Computed values

vdW-DF-cx predicts that ordered W<sub>0.5</sub>Mo<sub>0.5</sub>PAs (space group Cm) has a unit-cell volume of 192.5 Å³ and a number of atoms in the cell of 12.

PET-OMAD-S (machine-learned potential) gives YAu2Si2 (space group I4/mmm) a cell volume of 179.7 Å³, a number of atoms in the cell of 10 and a volume per atom of 17.97 Å³.

WC gives Cu<sub>2</sub>CoAl<sub>4</sub> (space group P4/mmm) a unit cell volume of 96.17 Å³, a number of atoms in the cell of 7 and a volume per atom of 13.74 Å³.

DFT-r2SCAN gives SrRu<sub>6</sub>P<sub>4</sub> (space group P-6m2) a volume of the conventional unit cell of 156.4 Å³ and a number of formula units Z of 1.

DFT-PBE predicts that RbOH (space group Cmcm) has a unit cell volume of 224.4 Å³ and a number of atoms in the cell of 12.

SevenNet-l3i5 (machine-learned potential) predicts that Pb<sub>2</sub>Zr<sub>3</sub>O<sub>8</sub> (space group C2/m) has a unit cell volume (Z = 2) of 428.7 Å³ and a volume per atom of 16.49 Å³.

DFT-r2SCAN predicts that LiRuCl<sub>6</sub> (space group P-1) has a cell volume V (8 atoms) of 179.4 Å³.

DFT (LDA) gives delta′-Ti2N (space group I41/amd) a volume of the conventional unit cell of 144.7 Å³ and a number of formula units Z of 4.

DFT-PBEsol gives MoP (space group P-6m2) a unit cell volume (2 atoms) of 28.29 Å³.

HSEsol predicts that TaCu<sub>2</sub> (space group I4/mmm) has a unit cell volume (Z = 2) of 81.44 Å³.

r2SCAN+SOC predicts that TiCuGeSi (space group P4/nmm) has a unit-cell volume of 114.3 Å³ and a number of formula units Z of 2.

vdW-DF-C09 predicts that AlB2-type YB<sub>2</sub> has a volume of the conventional unit cell (3 atoms) of 35.71 Å³ and a volume per atom of 11.90 Å³.